diaspore (AlO(OH)), conduction electrons by r²SCAN+SOC => maximum PF/τ at 600 K 7.4 ×10¹⁰ W/(m K² s), maximum PF/τ at 900 K 13 ×10¹⁰ W/(m K² s)
Ag₂TeSe₂S (space group Cc), conduction electrons by HSE06+SOC => maximum PF/τ at 300 K 10 ×10¹⁰ W/(m K² s), maximum PF/τ at 600 K 26 ×10¹⁰ W/(m K² s), maximum PF/τ at 900 K 35 ×10¹⁰ W/(m K² s)
Hg₂SnSiAs₄ (space group I4̄), conduction electrons by r²SCAN+SOC (remark: The undoped crystal's own electrons and holes change the coefficient by 10 μV/K or more up to 10¹⁸ per cm³ at 300 K, up to 10¹⁸ at 600 K and up to 10¹⁹ at 900 K, and the second set's often at heavier doping and lower temperature too. Those values hang on the gap, and on giving electrons and holes the same relaxation time. r2SCAN usually makes a gap too narrow) => maximum PF/τ at 300 K 0.64 ×10¹⁰ W/(m K² s), maximum PF/τ at 600 K 2.1 ×10¹⁰ W/(m K² s), maximum PF/τ at 900 K 7.6 ×10¹⁰ W/(m K² s)
TlAgS (space group Pnma), electrons by HSE06+SOC => maximum PF/τ at 600 K 25 ×10¹⁰ W/(m K² s), maximum PF/τ at 900 K 43 ×10¹⁰ W/(m K² s)
SrHI (space group P4/nmm), conduction electrons by r²SCAN+SOC => maximum PF/τ at 300 K 9.1 ×10¹⁰ W/(m K² s), maximum PF/τ at 600 K 29 ×10¹⁰ W/(m K² s), maximum PF/τ at 900 K 58 ×10¹⁰ W/(m K² s)
ZnAl2Te3Se (space group P1), electrons by HSE06+SOC => (S²σ/τ)_max at T = 300 K subject to abs(S) ≥ 100 μV/K 3.9 ×10¹⁰ W/(m K² s), (S²σ/τ)_max at T = 600 K subject to abs(S) ≥ 100 μV/K 24 ×10¹⁰ W/(m K² s)
In3AsP2 (space group Cc), holes by r²SCAN+SOC (remark: The undoped crystal's own electrons and holes change the coefficient by 10 μV/K or more up to 10¹⁸ per cm³ at 900 K, and the second set's often at heavier doping and lower temperature too. Those values hang on the gap, and on giving electrons and holes the same relaxation time. r2SCAN usually makes a gap too narrow. HSE06 gives these bands a gap of 1.02 eV) => (S²σ/τ)_max at T = 300 K subject to abs(S) ≥ 100 μV/K 9.4 ×10¹⁰ W/(m K² s)
HfTiSe4 (space group P2/m), electrons by HSE06+SOC => maximum PF/τ at 300 K 22 ×10¹⁰ W/(m K² s), maximum PF/τ at 600 K 62 ×10¹⁰ W/(m K² s), maximum PF/τ at 900 K 94 ×10¹⁰ W/(m K² s)
CdZnGe₂P₄ (space group I4̄), hole carriers by HSE06+SOC => maximum PF/τ at 300 K 14 ×10¹⁰ W/(m K² s), maximum PF/τ at 600 K 43 ×10¹⁰ W/(m K² s), maximum PF/τ at 900 K 76 ×10¹⁰ W/(m K² s)
BaLa₂O₄ (space group Pnma), hole carriers by r²SCAN+SOC => maximum PF/τ at 900 K 13 ×10¹⁰ W/(m K² s)
K₂UO₄ (space group I4/mmm), conduction electrons by HSE06+SOC => maximum PF/τ at 300 K 7.9 ×10¹⁰ W/(m K² s), maximum PF/τ at 600 K 15 ×10¹⁰ W/(m K² s), maximum PF/τ at 900 K 23 ×10¹⁰ W/(m K² s)
CsKNa₂Li₁₂Si₄O₁₆ (space group I4/m), hole carriers by HSE06+SOC => maximum PF/τ at 300 K 7.5 ×10¹⁰ W/(m K² s), maximum PF/τ at 600 K 9.8 ×10¹⁰ W/(m K² s), maximum PF/τ at 900 K 10 ×10¹⁰ W/(m K² s)
HgCd₂Te₃ (space group Cc), conduction electrons by HSE06+SOC => maximum PF/τ at 300 K 0.96 ×10¹⁰ W/(m K² s), maximum PF/τ at 600 K 2.6 ×10¹⁰ W/(m K² s), maximum PF/τ at 900 K 4.8 ×10¹⁰ W/(m K² s)
InGaAsP (space group R3m), holes by HSE06+SOC => maximum PF/τ at 300 K 5.4 ×10¹⁰ W/(m K² s), maximum PF/τ at 600 K 18 ×10¹⁰ W/(m K² s), maximum PF/τ at 900 K 33 ×10¹⁰ W/(m K² s)
Ba₃PtAl₁₀O₂₀ (space group C2/m), hole carriers by r²SCAN+SOC => maximum PF/τ at 300 K 6.0 ×10¹⁰ W/(m K² s), maximum PF/τ at 600 K 6.4 ×10¹⁰ W/(m K² s), maximum PF/τ at 900 K 5.7 ×10¹⁰ W/(m K² s)
Ca3AsCl3 (space group Pm-3m), holes by r²SCAN+SOC => maximum PF/τ at 300 K 5.3 ×10¹⁰ W/(m K² s), maximum PF/τ at 600 K 19 ×10¹⁰ W/(m K² s), maximum PF/τ at 900 K 38 ×10¹⁰ W/(m K² s)
mixed-valence perovskite CsAuI₃, hole carriers by HSE06+SOC => maximum PF/τ at 300 K 18 ×10¹⁰ W/(m K² s), maximum PF/τ at 600 K 39 ×10¹⁰ W/(m K² s), maximum PF/τ at 900 K 57 ×10¹⁰ W/(m K² s)
Ba₅B₄O₁₀F₂ (space group C2/c), hole carriers by r²SCAN+SOC (remark: The holes are so heavy that they may hop rather than move in bands, which the calculation assumes) => maximum PF/τ at 300 K 4.6 ×10¹⁰ W/(m K² s), maximum PF/τ at 600 K 5.2 ×10¹⁰ W/(m K² s), maximum PF/τ at 900 K 5.1 ×10¹⁰ W/(m K² s)
ilmenite NaBiO₃, conduction electrons by HSE06+SOC => maximum PF/τ at 300 K 2.6 ×10¹⁰ W/(m K² s), maximum PF/τ at 600 K 7.1 ×10¹⁰ W/(m K² s), maximum PF/τ at 900 K 13 ×10¹⁰ W/(m K² s)
BaZnSn (space group P6₃/mmc), hole carriers by r²SCAN+SOC (remark: The undoped crystal's own electrons and holes change the coefficient by 10 μV/K or more up to 10²⁰ per cm³ at 300 K, up to 10²⁰ at 600 K and up to 10²¹ at 900 K, and the second set's often at heavier doping and lower temperature too. Those values, of which some even have their sign reversed, hang on the overlap, and on giving electrons and holes the same relaxation time. r2SCAN can close a real gap) => maximum PF/τ at 300 K 1.1 ×10¹⁰ W/(m K² s), maximum PF/τ at 600 K 4.5 ×10¹⁰ W/(m K² s), maximum PF/τ at 900 K 8.7 ×10¹⁰ W/(m K² s)
CaCu2S2 (space group P-3m1), holes by r²SCAN+SOC => (S²σ/τ)_max at T = 300 K subject to abs(S) ≥ 100 μV/K 15 ×10¹⁰ W/(m K² s)
Ba₂Ga₂SiO₇ (space group P2₁), conduction electrons by HSE06+SOC => maximum PF/τ at 300 K 2.7 ×10¹⁰ W/(m K² s), maximum PF/τ at 600 K 7.3 ×10¹⁰ W/(m K² s), maximum PF/τ at 900 K 13 ×10¹⁰ W/(m K² s)
ZnAl₂TeSe₃ (space group P1), conduction electrons by HSE06+SOC => maximum PF/τ at 300 K 7.4 ×10¹⁰ W/(m K² s), maximum PF/τ at 600 K 28 ×10¹⁰ W/(m K² s), maximum PF/τ at 900 K 56 ×10¹⁰ W/(m K² s)
beta-K₂Te₂, hole carriers by r²SCAN+SOC (remark: The undoped crystal's own electrons and holes change the coefficient by 10 μV/K or more up to 10¹⁹ per cm³ at 900 K, and the second set's often at heavier doping and lower temperature too. Those values hang on the gap, and on giving electrons and holes the same relaxation time. r2SCAN usually makes a gap too narrow. HSE06 gives these bands a gap of 1.19 eV) => maximum PF/τ at 300 K 2.7 ×10¹⁰ W/(m K² s)